First-principles data

Formula  Space group  Functional  Result
ScZrFeNi  P4mm  r2SCAN with spin–orbit coupling  orbital magnetic moment of nickel with spins along the a axis 0.014 Bohr magnetons
FeCoNi3  Cmcm  r2SCAN with spin–orbit coupling  orbital contribution to the Co magnetic moment with spins oriented along the c axis 0.071 Bohr magnetons; orbital magnetic moment of cobalt with spins along the a axis 0.071 Bohr magnetons
TlPbVBr6  P312  r2SCAN with spin–orbit coupling  μ_orb of V (spins ∥ [1 −1 0]) -0.040 Bohr magnetons
Sc2Fe3Ru  R-3m  r2SCAN with spin–orbit coupling  orbital contribution to the Sc magnetic moment with spins oriented along the c axis -0.003 Bohr magnetons; orbital magnetic moment of scandium with spins along the a axis -0.002 Bohr magnetons
Fe2Pd9Au  P4/mmm  r2SCAN with spin–orbit coupling  orbital contribution to the Au magnetic moment with spins oriented along the c axis 0.016 Bohr magnetons; orbital magnetic moment of gold with spins along the a axis 0.011 Bohr magnetons
V6FeNi  Pm-3  r2SCAN with spin–orbit coupling  orbital magnetic moment of iron with spins along the a axis 0.024 Bohr magnetons
TiFeAs  P4/nmm  r2SCAN with spin–orbit coupling  orbital contribution to the Ti magnetic moment with spins oriented along the c axis -0.005 Bohr magnetons
Mn2NiCuSb2  R3m  r2SCAN with spin–orbit coupling  orbital contribution to the Ni magnetic moment with spins oriented along the c axis 0.019 Bohr magnetons; orbital contribution to the Cu magnetic moment with spins oriented along the c axis 0.007 Bohr magnetons; orbital magnetic moment of nickel with spins along the a axis 0.020 Bohr magnetons; orbital magnetic moment of copper with spins along the a axis 0.006 Bohr magnetons
ScCo4Ge2  P4_2/mnm  r2SCAN with spin–orbit coupling  orbital contribution to the Co magnetic moment with spins oriented along the c axis 0.079 Bohr magnetons; orbital magnetic moment of cobalt with spins along the a axis 0.059 Bohr magnetons
Ta3FeRu2  Cmmm  r2SCAN with spin–orbit coupling  Fe orbital magnetic moment (spin quantization axis along b) 0.081 Bohr magnetons; Ru orbital magnetic moment (spin quantization axis along b) 0.003 Bohr magnetons; orbital magnetic moment of iron with spins along the a axis 0.079 Bohr magnetons; orbital magnetic moment of ruthenium with spins along the a axis 0.004 Bohr magnetons